PBEsol run on ScCr2W3 in Cm finished: cell volume V (Z = 2) = 176.5 Å³
PBEsol run on SrPd2P2 in I4/mmm finished: conventional cell volume = 171.6 Å³, number of atoms in the cell = 10
PET-OMat-S (machine-learned potential) run on La3Zn4Sn2 in C2/m finished: unit cell volume (Z = 2) = 459.6 Å³, volume per atom = 25.53 Å³
rev-vdW-DF2 run on GaSbSeTe2 in Cm (remark: doubtful: a reported test of magnetic order or of stability may not show what is said of it) finished: volume of the unit cell (20 atoms) = 610.4 Å³
r2SCAN run on Hf8In in I4/mmm finished: unit cell volume (Z = 2) = 397.3 Å³
PET-OMat-S (machine-learned potential) run on silica in Cc finished: cell volume V = 377.1 Å³, number of formula units Z = 8
r²SCAN+rVV10 run on LaMgPd in P-62m finished: volume of the unit cell (Z = 3) = 213.3 Å³
PBE+U run on EuTl3Si7 in R-3c finished: conventional cell volume (hexagonal axes) = 1795 Å³, number of atoms in the cell = 66